crystal	space group	system	functional	remark	result
pyrochlore-type lanthanum zirconate	-	lanthanum vacancy (V_La), at the allowed chemical potentials that minimize its formation energy	r2SCAN with HSE06 band edges	-	formation energy (EF = Eg/2) 0.40 eV
Cu₅Au₂Si	I4/mmm	-	r2SCAN meta-GGA	-	ωp 7.05 eV; root-mean-square Fermi velocity 9.53 ×10⁵ m/s; ρ0λ product 9.65 ×10⁻¹⁶ Ω m²; min. plasma freq. 6.81 eV; maximum Drude plasma frequency 7.17 eV; ρ × λ (best axis) 9.14 ×10⁻¹⁶ Ω m²
TlFeB₂O₆	R-3	cell parameters taken from InFeB₂O₆	PET-OMat-S (machine-learned potential)	-	lowest optical phonon frequency at Γ (imaginary shown as negative) 137.0 1/cm
InGa₃P₂As₂	Cm	-	GFN1-xTB (tight binding)	-	enthalpy of mixing ΔH_mix from the Pmc21 end members In₂PAs and Ga₂PAs -120.0 meV atom⁻¹
1T-vanadium diselenide	P-3m1	-	r2SCAN+SOC	-	MAE per unit volume -0.83 MJ/m³; magnetocrystalline energy -0.32 meV per magnetic atom; spin magnetization μ₀M 0.20 T
C₇H₆N₂	P2₁	-	HSE06 hybrid DFT	-	calculated electronic band gap 4.23 eV
Ca₂Ru₂As₂N	C2/m	-	r2SCAN meta-GGA	-	worst-axis resistivity scaling figure of merit ρ0 × λ 70.1 ×10⁻¹⁶ Ω m²
MgMo on amorphous ZrO2	-	-	r2SCAN meta-GGA	a learned potential made the glass	vacuum work function of the separated metal slab 3.50 eV; unrelaxed W_sep 2.05 J/m2
potassium stannate trihydrate	R-3	-	r2SCAN meta-GGA	-	Fröhlich coupling constant α for electrons 2.74; electron-polaron binding energy Eb 135 meV; polaron mass for electrons 0.76 mₑ; Fröhlich α (holes) 10.5; average longitudinal optical (LO) phonon energy 47 meV
Ti₈Ir₃Cu₅	P4mm	-	DFT (PBEsol)	-	mean atomic volume 14.2 Å³/atom
La₃NbO₇	Cmcm	-	HSE06 hybrid DFT	-	calculated lowest direct bandgap 4.60 eV; calculated density 6.30 g cm⁻³; energy relative to the most stable decomposition products 6 meV atom⁻¹
CdIn₄As₄Se	R3m	antisite arsenic on the selenium sublattice (As_Se), at the allowed chemical potentials that minimize its formation energy	r2SCAN+rVV10 with HSE06 band edges	-	ΔEf(q = 0) with the Fermi energy at the VBM 0.67 eV; ΔEf(q = -1) with the Fermi energy at the VBM 0.71 eV
ZnHfN₂	I4₁/amd	-	vdW-DF-cx	-	calculated electronic band gap 1.06 eV
BaAs₂O₆	P-31m	-	HSE06 hybrid DFT	-	calculated lowest direct bandgap 5.76 eV
PS₂	P2₁	-	r2SCAN+rVV10	-	me* 0.98 mₑ
Ac₂BiIrO₈	P-1	-	r2SCAN meta-GGA	-	mean Bi Bader volume 14.2 Å³; mean Ac Bader volume 22.3 Å³; mean Ir Bader volume 11.1 Å³; mean O Bader volume 15.5 Å³